formula & space group & method & result \\
\hline
Sr3Zn6Ga3Pb2Ge & Fmm2 & PBEsol & unit cell volume (60 atoms) 1295 Å³ \\
ZnI2 & P4_2/nmc, tetragonal & rVV10 & cell volume V 217.8 Å³; number of formula units Z 2 \\
Li2MgFeO4 & C222_1, orthorhombic & r²SCAN+U & cell volume V (32 atoms) 278.7 Å³ \\
PbSi7C8 & P3m1, trigonal & PET-MAD-S 1.6 (machine-learned potential) & conventional cell volume 180.6 Å³; number of atoms in the cell 16; volume per atom 11.29 Å³ \\
HfZrTi2Si4 & Pmm2, orthorhombic & r²SCAN & cell volume V 131.5 Å³; number of formula units Z 1 \\
Ti6CN5 & P2/m, monoclinic & MACE-MPA-0 (machine-learned potential) & unit cell volume 115.3 Å³; number of formula units Z 1; volume per atom 9.607 Å³ \\
Ta3Fe & Pm-3n, cubic & AM05 & unit cell volume (8 atoms) 126.3 Å³ \\
Kr & Fm-3m, cubic & r²SCAN+D3(BJ) & unit-cell volume (4 atoms) 185.3 Å³; volume per atom 46.32 Å³ \\
cassiterite (SnO2) & - & LDA & conventional cell volume 70.33 Å³; number of atoms in the cell 6; volume per atom 11.72 Å³ \\
Cu2GeTe3 & Cc & PBEsol & cell volume 632.8 Å³; number of formula units Z 4; volume per atom 26.37 Å³ \\
La2AsSb & R-3m, rhombohedral & GAM & volume of the conventional unit cell (hexagonal axes) 405.8 Å³; number of atoms in the cell 12 \\
SrCaNi4 & F-43m, cubic & r²SCAN & volume of the conventional unit cell (24 atoms) 379.2 Å³ \\
ScInN2 & P4/mmm, tetragonal & r²SCAN & conventional cell volume 48.48 Å³; number of formula units Z 1 \\
Hf2NbC2N & P3m1, trigonal & r²SCAN+rVV10 & cell volume (6 atoms) 70.47 Å³ \\
LiGd2HI4 & Pmma & r²SCAN & volume of the conventional unit cell (16 atoms) 457.0 Å³ \\
Sc2PBi & P63/mmc & HISS & unit-cell volume (8 atoms) 180.2 Å³ \\